crystal	symmetry	method	result
hexagonal TiPdIn	P6₃/mmc	MACE-MPA-0 (machine-learned potential)	unit cell volume 105.1 Å³; number of atoms in the cell 6
hexagonal CaCuAs	P6₃/mmc	PBE	conventional cell volume 121.7 Å³; number of formula units Z 2
cubic Na₄Ta₃NbO₁₂	Im3̄m	HSE06	cell volume V 488.7 Å³; number of formula units Z 2
orthorhombic Hf₂Nb₃RuN₆	Amm2	HSE06	unit cell volume 262.3 Å³; number of atoms in the cell 24
trigonal Zr₂N₂Te	P3̄m1	r2SCAN	unit cell volume 83.90 Å³; number of atoms in the cell 5
triclinic CuAgBi₂O₄	P1	MACE-MPA-0 (machine-learned potential)	unit cell volume (8 atoms) 158.3 Å³
orthorhombic FeAsO₄	Pnma	r²SCAN+U	unit-cell volume 298.6 Å³; number of atoms in the cell 24; volume per atom 12.44 Å³
tetragonal Li₂MgSnSe₄	I4̄	PET-OMAD-S (machine-learned potential)	unit cell volume (Z = 2) 406.1 Å³; volume per atom 25.38 Å³